First-principles data

formula; symmetry; case; theory; remark; calculated band gap [eV]; experiment
lead sulfide; #186; -; r²SCAN0; -; 1.6; PbS (phase not stated): band gap 0.41 eV (direct, bulk)
TiNb3Ge2C2; P3m1; -; r2SCAN; -; 0.0; -
Ca2Co2O5; #13; -; HSE06; -; 2.3; -
S4Se2Sn2W; #187; -; TPSSh; doubtful: the step to a band edge, which was taken from another method's bands, may not hold here; 0.4; -
AgCuF6Fe; #15; -; r²SCAN+U; -; 1.4; -
Ba4YNb3O12; Im-3m; -; HSE06; -; 0.0; -
Rb3ErAc2Se6; C2/m; -; HSE06; 4f levels left out; 3.1; -
CdS2Zn; #160; -; HSE06; -; 2.4; -
CaHg2Cd3F12; Pmm2; -; r²SCAN+rVV10; -; 2.9; -
AgF5Rb2; #123; [100] axis strained uniaxially by -1%; HSE06; doubtful; 0.4; -
AsK2SbZn2; #187; -; HSE06; -; 0.4; -
AsBaCuSe3; #11; -; HSE06; -; 0.8; -
Ba5Cl2O9Ru2; #194; -; HSE06; -; 2.8; -
C12H6F4; #2; -; r²SCAN+rVV10; -; 2.9; -
Ba2LaO6Rh(110) surface; #225; 12.0 Å thick film; HSE06; -; 0.0; -
zinc; #166; -; HISS; -; 0.0; Zn (phase not stated): band gap 0 eV (a metal, no gap)
RbAcSnS3; P21/m; -; HSE06; -; 1.7; -
Hf4Zr6Rh9AuPb2Bi8; P-4; -; HSE06; -; 1.2; -
Zr(Te1−xSx)2 (x = 0.7595); #164; chemically disordered alloy; HSE06; -; 0.9; -
Li7NbO6; #1; -; DD-r²SCANH with spin-orbit coupling; -; 6.9; -
RhAlCu4; P4/mmm; -; HISS; -; 0.0; -
Ba6Br2P2S; #12; -; HSE06; -; 0.0; -
AuPt2Zn; #123; -; HSE06; -; 0.0; -
magnesium selenate; #82; -; HSE06; -; 6.2; -